Calculated properties

Calculations on a neutral O vacancy defect in orthorhombic NbO(PO₄) (niobium oxide phosphate) [Pna2₁, No. 33] (under O-rich growth conditions, 4a site at x = 0.12, y = 0.34, z = 0.71) with r²SCAN yield a formation energy of the unrelaxed defect of 5.45 eV and a change in net magnetisation of 0.0 μ_B.
Calculations on a neutral C vacancy defect in 2H-carborundum (at the C-rich extreme) with r²SCAN yield a formation energy of the unrelaxed defect of 5.49 eV.
With r²SCAN, we obtain for a neutral Y vacancy in La3YO6 [R-3] (site 3a at 0 0 0, Y-rich) a formation energy of the unrelaxed defect of 15.18 eV and a change in net magnetisation of 1 μ_B.
With r²SCAN, we obtain for a neutral O vacancy defect in orthorhombic Ag₂GeO₃ (silver metagermanate) [P2₁2₁2₁, No. 19] (under O-rich growth conditions, 4a site at x = 0.15, y = 0.92, z = 0.96) a formation energy of the unrelaxed defect of 3.03 eV and a change in net magnetisation of 0.0 μ_B.
With r2SCAN+rVV10, we obtain for a neutral In vacancy in In4AsP3 [Amm2] (site 4e at 0.5 0.25 0.24, In-rich) (remark: ends as As on In's site beside a vacancy of As) a formation energy of the unrelaxed defect of 4.74 eV and a change in net magnetisation of 0.9 μ_B.
Calculations on a neutral O vacancy in Sr3Cu2O5 [Immm] (site 4j at 0.5 0 0.1, O-rich) with r²SCAN yield a formation energy of the unrelaxed defect of 3.25 eV and a change in net magnetisation of 0.0 μ_B.
With r²SCAN, we obtain for a neutral O vacancy defect in trigonal Sr₉Sn₃O₂ [P-3m1, No. 164] (at the O-rich extreme) a formation energy of the unrelaxed defect of 7.00 eV and a change in net magnetisation of 0.1 μ_B.
Calculations on a neutral Al vacancy defect in trigonal Ca₃Al₃SbSi₂O₁₄ [P321, No. 150] (at the Al-rich extreme) with r²SCAN yield a formation energy of the unrelaxed defect of 14.10 eV and a change in net magnetisation of 1 μ_B.